Calculated properties

According to MS-B86bl, AlIrMnNi in Pmmm, orthorhombic (remark: doubtful: it relaxed to a cell whose proportions differ from the given one's by over 8%) has a formation energy of -0.6 eV/atom.

According to HSE06, HgMg4Se2Te3 in R3m has a formation energy of -1.0 eV/atom.

According to r²SCAN, Au$_{4}$Ba$_{8}$Zn in C2/m, monoclinic has a formation energy of -0.5 eV/atom.

According to r²SCAN, Al$_{2}$Ca$_{6}$Sn in Immm, orthorhombic has a formation energy of -0.3 eV/atom.

According to r²SCAN, Hg4Zn3Te7 in R3m (R3m order with 43% unlike pairs) has a formation energy of -0.3 eV/atom.

At the r²SCAN level, Bi$_{2}$MgO$_{8}$Pb in P2, monoclinic shows a formation energy of -1.3 eV/atom.

At the PET-OMat-S (machine-learned potential) level, AlGa$_{3}$NSb$_{3}$ in Pmm2, orthorhombic shows a formation energy of 0.0 eV/atom.

According to r²SCAN, pyrite-type nickel diselenide has a formation energy of -0.3 eV/atom. When NiSe2 (Pa-3) is measured, the formation enthalpy is -26 kcal/mol (298 K).